{"compound": "WCoNiRu", "space_group": "Pmmm", "method": "r²SCAN", "colour CIELAB (L*)": 84, "colour CIELAB (a*)": 1, "colour CIELAB (b*)": 0.00, "colour CIELAB (C*)": 1}
{"compound": "TaVGe", "space_group": "P4/nmm", "method": "r²SCAN", "colour CIELAB (L*)": 79, "colour CIELAB (a*)": -2, "colour CIELAB (b*)": 3, "colour CIELAB (C*)": 3}
{"compound": "B2 TiOs", "method": "r²SCAN", "colour CIELAB (L*)": 83, "colour CIELAB (a*)": -4, "colour CIELAB (b*)": 1, "colour CIELAB (C*)": 4}
{"compound": "CrNb2Se4", "space_group": "C2/m", "method": "r²SCAN", "colour CIELAB (L*)": 68, "colour CIELAB (a*)": 4, "colour CIELAB (b*)": 1, "colour CIELAB (C*)": 4}
{"compound": "Sc5Ni4Ir", "space_group": "P4/mmm", "method": "r²SCAN", "colour CIELAB (L*)": 67, "colour CIELAB (a*)": 9, "colour CIELAB (b*)": 1, "colour CIELAB (C*)": 9}
{"compound": "TiNb6Au", "space_group": "Amm2", "method": "r²SCAN", "colour CIELAB (L*)": 83, "colour CIELAB (a*)": 0.00, "colour CIELAB (b*)": 7, "colour CIELAB (C*)": 7}
{"compound": "MgPd2Cu", "space_group": "I4/mmm", "method": "r²SCAN", "colour CIELAB (L*)": 82, "colour CIELAB (a*)": 1, "colour CIELAB (b*)": 6, "colour CIELAB (C*)": 6}
{"compound": "Ba2MgAg4In3", "space_group": "P-4m2", "method": "r²SCAN", "colour CIELAB (L*)": 85, "colour CIELAB (a*)": -4, "colour CIELAB (b*)": 7, "colour CIELAB (C*)": 8}
{"compound": "Cu3Ag", "space_group": "P63/mmc", "method": "r²SCAN", "colour CIELAB (L*)": 86, "colour CIELAB (a*)": -1, "colour CIELAB (b*)": 6, "colour CIELAB (C*)": 6}
{"compound": "La5Ir2Ge5", "space_group": "C2/m", "method": "r²SCAN", "colour CIELAB (L*)": 72, "colour CIELAB (a*)": 2, "colour CIELAB (b*)": -2, "colour CIELAB (C*)": 3}
{"compound": "Y3SeS2", "space_group": "Immm", "method": "r²SCAN", "colour CIELAB (L*)": 87, "colour CIELAB (a*)": -4, "colour CIELAB (b*)": 38, "colour CIELAB (C*)": 38}
{"compound": "Sr2Pt4Ge3As", "space_group": "P-4m2", "method": "r²SCAN", "colour CIELAB (L*)": 79, "colour CIELAB (a*)": 2, "colour CIELAB (b*)": 11, "colour CIELAB (C*)": 12}
{"compound": "Mg2Ni2Al", "space_group": "Immm", "method": "r²SCAN", "colour CIELAB (L*)": 80, "colour CIELAB (a*)": 1, "colour CIELAB (b*)": 4, "colour CIELAB (C*)": 4}
{"compound": "CaAg2In", "space_group": "P6_3/mmc", "method": "r²SCAN", "colour CIELAB (L*)": 81, "colour CIELAB (a*)": 16, "colour CIELAB (b*)": 9, "colour CIELAB (C*)": 18}
{"compound": "Zr4In3", "space_group": "P6/mmm", "method": "r²SCAN", "colour CIELAB (L*)": 78, "colour CIELAB (a*)": 2, "colour CIELAB (b*)": 4, "colour CIELAB (C*)": 5}
{"compound": "Zr2NiSi", "space_group": "Amm2", "method": "r²SCAN", "colour CIELAB (L*)": 77, "colour CIELAB (a*)": 4, "colour CIELAB (b*)": 8, "colour CIELAB (C*)": 9}
{"compound": "Ca2PdSi2", "space_group": "C2/m", "method": "r²SCAN", "colour CIELAB (L*)": 70, "colour CIELAB (a*)": -1, "colour CIELAB (b*)": -2, "colour CIELAB (C*)": 2}
{"compound": "CuAuF4", "space_group": "I4/mcm", "method": "r²SCAN", "colour CIELAB (L*)": 37, "colour CIELAB (a*)": 9, "colour CIELAB (b*)": 20, "colour CIELAB (C*)": 22}
{"compound": "Y2Ni12P7", "space_group": "P-3", "method": "r²SCAN", "colour CIELAB (L*)": 74, "colour CIELAB (a*)": 3, "colour CIELAB (b*)": 4, "colour CIELAB (C*)": 5}
{"compound": "Ag4Sb", "space_group": "I4/m", "method": "r²SCAN", "colour CIELAB (L*)": 85, "colour CIELAB (a*)": -3, "colour CIELAB (b*)": 3, "colour CIELAB (C*)": 4}
{"compound": "Ni2AuGa", "space_group": "P4/mmm", "method": "r²SCAN", "colour CIELAB (L*)": 81, "colour CIELAB (a*)": 2, "colour CIELAB (b*)": 6, "colour CIELAB (C*)": 6}
{"compound": "hafnium ditelluride (HfTe2)", "space_group": "R-3m", "method": "r2SCAN+rVV10", "colour CIELAB (L*)": 72, "colour CIELAB (a*)": 3, "colour CIELAB (b*)": 30, "colour CIELAB (C*)": 30}
{"compound": "Sc3Ir4Al8", "space_group": "Fm-3m", "method": "r²SCAN", "colour CIELAB (L*)": 71, "colour CIELAB (a*)": -1, "colour CIELAB (b*)": 0.00, "colour CIELAB (C*)": 1}
{"compound": "Fe2Rh", "space_group": "P-3m1", "method": "r²SCAN", "colour CIELAB (L*)": 79, "colour CIELAB (a*)": 4, "colour CIELAB (b*)": 0.00, "colour CIELAB (C*)": 4}